Simulation summary

- BaBi2Mg [I4/mmm, no. 139]: DFT (r2SCAN) unit cell volume 553.3 Å³, number of atoms in the cell 16
- YScB4 [Immm]: DFT-PBEsol unit cell volume (12 atoms) 130.5 Å³, volume per atom 10.88 Å³
- AlV [Cmcm, no. 63]: DFT (r2SCAN) unit cell volume (8 atoms) 113.6 Å³
- As7Cs7S14SeSi [P1, no. 1]: r²SCAN+rVV10 unit cell volume 950.4 Å³, number of atoms in the cell 30, volume per atom 31.68 Å³
- As5Ga4Sb [I-4, no. 82]: GFN1-xTB (tight binding) unit cell volume 504.6 Å³, number of formula units Z 2, volume per atom 25.23 Å³
- Ta5Mo2 [R-3m]: DFT (r2SCAN) unit cell volume (hexagonal axes, Z = 3) 362.1 Å³, volume per atom 17.24 Å³
- B6MoScW [P3m1, no. 156]: DFT (r2SCAN) unit cell volume (Z = 2) 167.8 Å³, volume per atom 9.320 Å³
- BiNTi3 [Cmcm, no. 63]: DFT (r2SCAN) unit cell volume (20 atoms) 320.2 Å³, volume per atom 16.01 Å³
- Al4BInP6 [P3m1, no. 156]: GFN1-xTB (tight binding) unit cell volume 249.0 Å³, number of atoms in the cell 12
- Pd6TaW [Cmmm, no. 65]: EAM (force field) unit cell volume 251.2 Å³, number of formula units Z 2
- CoGaMg [P4/nmm, no. 129]: PET-OMat-S (machine-learned potential) unit cell volume (Z = 2) 95.79 Å³, volume per atom 15.97 Å³
- Bi5Mg7 [R-3m, no. 166]: r²SCAN+rVV10 unit cell volume (hexagonal axes, 36 atoms) 994.7 Å³
- lithium astatide (LiAt) [F-43m, no. 216]: DFT-PBEsol unit cell volume (8 atoms) 280.1 Å³
- OTi2Zn [Cmcm, no. 63]: DFT-PBEsol unit cell volume (16 atoms) 196.0 Å³
- FePt3 [R-3m, no. 166]: DFT (r2SCAN) unit cell volume (hexagonal axes, 12 atoms) 176.2 Å³
- SrLaFeTiO6 [F-43m]: r²SCAN+U unit cell volume 482.4 Å³, number of formula units Z 4